Formula & Space group & Theory & K_0 [GPa] & experimental value \\
\hline
Ga2Al4P5As & Cm & GFN1-xTB (tight binding) & 66 & - \\
HoY3Cu4Ge4 & P6_3mc & r2SCAN+rVV10 & 87 & - \\
TiAgAuIn & I-4m2 & r2SCAN meta-GGA & 119 & - \\
CaYPd & C2/m & r2SCAN meta-GGA & 48 & - \\
TbCoSi2 & Cmcm & r2SCAN meta-GGA & 134 & - \\
Sr4FeSbO8 & Cmmm & r2SCAN+U & 123 & - \\
ordered Zr0.5Ti1.5C & P-3m1 & r2SCAN meta-GGA & 133 & - \\
Sr2IrC & Immm & r2SCAN+rVV10 & 40 & - \\
Ba4Mo3TcO12 & Im-3m & r2SCAN meta-GGA & 184 & - \\
scacchite (MnCl2) & - & r2SCAN+U+rVV10 & 24 & bulk modulus 17.8 GPa \\
CaIn5O8 & R-3m & r2SCAN meta-GGA & 144 & - \\
Co5(TeO6)(TeO3)2 & P3 & r2SCAN+U+rVV10 & 59 & - \\
bcc Fe & - & r2SCAN meta-GGA & 177 & bulk modulus 168.3 GPa (isothermal) \\
FeAl2O4 & Fd-3m & AM05 & 195 & bulk modulus 211 GPa \\
RhIrCuGe & F-43m & r2SCAN meta-GGA & 245 & - \\
SrIr2As2 & I4/mmm & r2SCAN meta-GGA & 132 & - \\